DFT results

According to r2SCAN+rVV10, MgZnGeSe4 (I-4) has a mass per unit volume of 4.45 g/cm^3, an energy above the convex hull of competing phases of 36 meV atom⁻¹ and a cohesive energy Ec of 3.38 eV per atom. In the lab, BaBr2(H2O) (Pnma) shows a density of 4.18 g/cm³. At the DFT (r2SCAN) level, BaBr2·H2O (P21/m) shows a mass per unit volume of 4.10 g/cm^3, an energy above the convex hull of competing phases of -7 meV atom⁻¹ and a cohesive energy Ec of 3.85 eV per atom. At the DFT (r2SCAN) level, SrPtAl4Si2 (P4/mmm) shows a r2SCAN square-wire resistivity ρ (w = 8 nm, T = 300 K) of 58.1 uOhm cm. At the PBEsol0 level, GeC (P3m1) (-4.5% biaxial strain in the (0001) plane) shows a calculated direct band gap of 5.126 eV. At the r2SCAN+rVV10 level, Cs2AgF6 (Cmc21) shows a mass per unit volume of 4.78 g/cm^3, an energy above the convex hull of competing phases of -68 meV atom⁻¹ and a cohesive energy Ec of 3.19 eV per atom. At the a symmetry test for polarity (on r2SCAN+rVV10's structure) level, Na2Hf(OH)6 (R-3) shows an ideal switching field of 0.0 MV/cm. At the r2SCAN+U level, Fe5(OH)2F8 (Cm) (remark: the magnetic order is undecided) shows a max. atomic moment of 3.50 μB, a saturation magnetisation μ_0M_s of 0.00 T and an energy advantage of parallel spin alignment over the best alternative arrangement of -11 meV per magnetic atom. At the PBE, from the Fermi surface level, Zr3Ga (I-4) shows a mean free-carrier plasma frequency ωpl of 1.12 eV.